- TiGeTe6 (C2/m), at 300 K: r2SCAN+rVV10 phononic part of the thermal conductivity for heat flow along the crystallographic a axis 0.56 W/m·K, LTC along the b-axis 3.7 W/m·K, κ_L,c 0.72 W/m·K
- Ca4Bi2O(001) contacted by TiRu(100): r2SCAN+rVV10 with HSE06 band edges (remark: this method failed a lab check: a barrier's change between two metals on one substrate) n-type SBH 0.52 eV, p-type SBH 0.40 eV
- Cs3AsF7 (P4/mbm, tetragonal): DFT-r2SCAN convex hull distance ΔE_hull 67 meV atom⁻¹, cohesive energy per atom 3.67 eV/atom, D_calc 4.46 g cm⁻³
- In5LiCa (P4/mmm, tetragonal): DFT-r2SCAN D_calc 5.981 g cm⁻³, mean nearest-neighbour (NN) spacing 2.965 Å, lattice parameter along the a axis 4.792 Å, unit cell dimension c 7.508 Å, mean distance d_avg of the 8 nearest atoms from the Li site 2.845 Å
- Hf2PNSe (Pnma, orthorhombic): r2SCAN+rVV10 computed VBM–CBM gap 0.42 eV
- Ca3BN3 (P4/mmm, tetragonal): DFT-r2SCAN boron electric field gradient (V_zz) -3.49 ×10²¹ V/m², asymmetry parameter of the electric field gradient at B 0.00, magnitude of the B quadrupole coupling constant 3.43 MHz, B NQR frequency ν_NQR (highest line) 1.71 MHz
- SnZnAg2Te3S (Cm, monoclinic): r2SCAN+rVV10 density of states at the Fermi level with spin-orbit coupling 0.003 per eV per atom
- Na2LiVBr6 (R3): r2SCAN+U+rVV10 n-type DOS effective mass 2.6 m_e, 300 K effective density of conduction-band states N_C 1e+20 per cm³, E(next same-spin CB) − E(lowest CB) 1.34 eV, energy separation to the opposite-spin conduction band minimum 1.29 eV, effective mass (holes) 5.0 m_e, valence band DOS mass 7.5 m_e